amorphous Si62Ba38 oxide was studied in r2SCAN+rVV10 (remark: a learned potential made the glass), where its Cahill-Pohl minimum thermal conductivity at 300 K equals 0.77 W/(m K), its Cahill-Pohl minimum thermal conductivity at high temperature equals 0.84 W/(m K), its v<sub>L</sub> equals 4.50 km/s and its shear-wave velocity V<sub>S</sub> equals 2.48 km/s.
amorphous (Al<sub>2</sub>O<sub>3</sub>)<sub>0.5</sub>(Y<sub>2</sub>O<sub>3</sub>)<sub>0.5</sub> was studied in r2SCAN+rVV10 (remark: a learned potential made the glass), where its Cahill-Pohl minimum thermal conductivity at 300 K equals 1.1 W/(m K), its Cahill-Pohl minimum thermal conductivity at high temperature equals 1.3 W/(m K), its v<sub>L</sub> equals 6.15 km/s and its shear-wave velocity V<sub>S</sub> equals 3.27 km/s.
amorphous (In<sub>2</sub>O<sub>3</sub>)<sub>0.538</sub>(ZnO)<sub>0.308</sub>(SnO<sub>2</sub>)<sub>0.154</sub> was studied in r2SCAN+rVV10 (remark: a learned potential made the glass), where its Cahill-Pohl minimum thermal conductivity at 300 K equals 0.89 W/(m K), its Cahill-Pohl minimum thermal conductivity at high temperature equals 1.0 W/(m K), its v<sub>L</sub> equals 5.00 km/s and its shear-wave velocity V<sub>S</sub> equals 2.48 km/s.
Within r2SCAN+rVV10, amorphous (TiO<sub>2</sub>)<sub>0.67</sub>(SiO<sub>2</sub>)<sub>0.21</sub>(HfO<sub>2</sub>)<sub>0.12</sub> (remark: a learned potential made the glass) is found to have a Cahill-Pohl minimum thermal conductivity at 300 K of 1.1 W/(m K), a Cahill-Pohl minimum thermal conductivity at high temperature of 1.3 W/(m K), a v<sub>L</sub> of 5.86 km/s and a shear-wave velocity V<sub>S</sub> of 3.22 km/s.
amorphous (Al<sub>2</sub>O<sub>3</sub>)<sub>0.562</sub>(SrO)<sub>0.438</sub> was studied in r2SCAN+rVV10 (remark: a learned potential made the glass), where its Cahill-Pohl minimum thermal conductivity at 300 K equals 1.1 W/(m K), its Cahill-Pohl minimum thermal conductivity at high temperature equals 1.2 W/(m K), its v<sub>L</sub> equals 6.01 km/s and its shear-wave velocity V<sub>S</sub> equals 3.27 km/s.
Within r2SCAN+rVV10, amorphous Ge<sub>20</sub>Sb<sub>22</sub>Se<sub>58</sub> (at.%) (remark: a learned potential made the glass; its conductivities tend to be high) is found to have a Cahill-Pohl minimum thermal conductivity at 300 K of 0.27 W/(m K), a Cahill-Pohl minimum thermal conductivity at high temperature of 0.28 W/(m K), a v<sub>L</sub> of 2.32 km/s and a shear-wave velocity V<sub>S</sub> of 1.24 km/s.
Within r2SCAN+rVV10, amorphous (SiO<sub>2</sub>)<sub>0.925</sub>(P<sub>2</sub>O<sub>5</sub>)<sub>0.075</sub> (remark: a learned potential made the glass; the cells have voids) is found to have a Cahill-Pohl minimum thermal conductivity at 300 K of 0.98 W/(m K), a Cahill-Pohl minimum thermal conductivity at high temperature of 1.1 W/(m K), a v<sub>L</sub> of 5.54 km/s and a shear-wave velocity V<sub>S</sub> of 3.36 km/s.
Within r2SCAN+rVV10, amorphous (La<sub>2</sub>O<sub>3</sub>)<sub>0.695</sub>(ZrO<sub>2</sub>)<sub>0.305</sub> (remark: a learned potential made the glass) is found to have a Cahill-Pohl minimum thermal conductivity at 300 K of 0.74 W/(m K), a Cahill-Pohl minimum thermal conductivity at high temperature of 0.81 W/(m K), a v<sub>L</sub> of 4.66 km/s and a shear-wave velocity V<sub>S</sub> of 2.32 km/s.